Ag₉ZnIn₂ (P4/mmm, No. 123) by DFT (r2SCAN) => critical temperature for superconductivity with Coulomb parameter μ* = 0.10 0.13 K, critical temperature for superconductivity with Coulomb parameter μ* = 0.16 0.00 K
Zn₂P₄O₁₂·8H₂O (P-1, No. 2) by DFT (r2SCAN) => ⟨V_Bader⟩(Zn) 8.7 Å³, ⟨V_Bader⟩(H) 1.9 Å³, ⟨V_Bader⟩(P) 2.9 Å³, ⟨V_Bader⟩(O) 16.8 Å³
strontium hydride chloride (001) covered by indium antimonide (100) by r2SCAN+rVV10 => ideal work of separation (W_sep) 0.20 J m⁻², minimum interfacial distance 3.13 Å, interfacial dipole energy 0.17 eV
P6/mmm SrAg5(0001) on R-3 La4Ti3O12(0001) by r2SCAN+rVV10 => minimum interfacial distance 2.58 Å, interfacial dipole energy 1.76 eV
L10 NiCu by DFT (r2SCAN) => absolute Raman efficiency of the dominant peak 0 ×10⁻⁹ per cm per sr, total Raman scattering efficiency 0 ×10⁻⁹ per cm per sr
Ta₂CoAl₃ (R-3m, No. 166) by DFT (r2SCAN) (remark: without LO-TO splitting) => highest phonon wavenumber at q = 0 (without LO–TO splitting) 557 cm^-1
CuZr₂S₄ (Fd-3m, No. 227) by DFT (r2SCAN) => superconducting gap Δ 0.18 meV, relative spread of SC gap values 48 %, superconducting London penetration depth 75 nm, coherence length ξ 360 nm, electronic heat capacity coefficient renormalised by electron-phonon coupling 9.5 mJ/(K² mol of formula units), Fermi-level density of states g(EF) summed over spin 0.39 per eV per atom
magnesium germanium arsenide (100) covered by magnesium aluminate (100) by r2SCAN+rVV10 => minimum interfacial distance 1.90 Å
Li₄ZnSe₃ (Cc, No. 9) by r2SCAN shifted to the HSE06 gap => photon energy hν at the 1 per micron onset of direct absorption 3.06 eV, calculated absorption onset relative to the band gap 0.11 eV, photon energy hν at the 10 per micron onset of direct absorption 3.84 eV, direct absorption coefficient at 589 nm 0.00 per μm, ideal solar cell efficiency for a 0.5 μm thick absorber with direct absorption only 4.1 %
Nb₆C₅(11-1) covered by titanium carbide (100) by r2SCAN+rVV10 => ideal work of separation (W_sep) 3.09 J m⁻², minimum interfacial distance 2.08 Å, ΔΦ (TiC relative to Nb₆C₅) 0.98 eV
AsSeF (P2₁/m, No. 11) by rVV10 => lowest Γ-point phonon frequency excluding acoustic modes (imaginary reported as negative) 59.10 cm^-1
Cs₄PtH₆ (Im-3m, No. 229) by r2SCAN+rVV10 => Pt-5d N(EF) per eV per Pt atom 0.16, H-1s N(EF) per eV per H atom 0.088
Rb₂WO₃(TeO₃) (R3m, No. 160) by DFT (r2SCAN) => heat of formation -1.91 eV per atom
Pb3Bi2Po2S4 (R-3m) by the study of doping limits (r2SCAN+rVV10, against HSE06's band edges) => n-type pinning energy below the CBM -0.19 eV, p-type Fermi-level pinning energy above the valence-band maximum 0.38 eV
(010) NiSc₅Nb₆O₂₄ surface (P2/c, No. 13) by DFT (r2SCAN) => E_ads(H) on an anion -2.34 eV
SrRh₃As₂ (C2/m, No. 12) by DFT (r2SCAN) => calculated energy gap 0.00 eV
LaPdCuZn (R3m, No. 160), -1.5% (0001) biaxial strain, out-of-plane dimension fixed by PET-OMat-S (machine-learned potential) => E(ε) − E(0) 5.168 meV/atom, average of the two in-plane principal stresses (tension taken as positive) -2.844 GPa
Li₄Fe₃V₃Sb₂O₁₆ (P1, No. 1) by r2SCAN+U => μ0M 0.36 T
BeZnSi₂P₄ (I-4, No. 82), electrons by HSE06 + SOC => peak relaxation-time-normalized power factor at room temperature 12 ×10¹⁰ W/(m K² s), peak relaxation-time-normalized power factor at 600 K 33 ×10¹⁰ W/(m K² s), peak relaxation-time-normalized power factor at 900 K 60 ×10¹⁰ W/(m K² s)
Cd₃Se₂S (Cc, No. 9) by r2SCAN+rVV10 and r2SCAN => Frohlich constant for electrons 0.416, electron polaron binding energy Ep 12 meV, electron polaron effective mass 0.12 m_e, hole Fröhlich coupling constant 1.06, h⁺ polaron binding energy 31 meV, mean polar LO phonon energy 29 meV
Ac₂Au₄ZnSi₃ (P-4m2, No. 115) by DFT (r2SCAN) => unscreened free-carrier plasma energy ħω_p 4.58 eV, minimum unscreened plasma energy over polarizations 3.76 eV, energy of the lowest-lying plasmon 13.40 eV, solar absorptance at zero transmittance 43 %, luminous transmittance of a 10 nm thick film 28 %, spectral width of the hyperbolic regime 0.00 eV
Ba₃Pt₂As₄ (C2/m, No. 12) by r2SCAN+rVV10 (remark: metallic, and in good metals electrons carry most of the heat) => ratio of bulk to shear moduli (K/G) 2.08, longitudinal wave velocity 3.75 km/s, transverse acoustic velocity 2.03 km/s, average sound speed v_avg 2.26 km/s, Debye temperature (ΘD) 227 K, lower limit of lattice thermal conductivity 0.49 W m⁻¹ K⁻¹
CoNiCu₄ (P4/mmm, No. 123) by hybrid DFT (HSE06) (remark: doubtful) => heat of formation 0.04 eV per atom
chalcopyrite GaAlP₂, holes by r2SCAN + SOC => thermopower at 900 K for a doping level of 1e+18 cm⁻³ 709 uV/K, thermopower at 900 K for a doping level of 1e+19 cm⁻³ 510 uV/K, thermopower at 900 K for a doping level of 1e+20 cm⁻³ 314 uV/K, thermopower at 900 K for a doping level of 1e+21 cm⁻³ 136 uV/K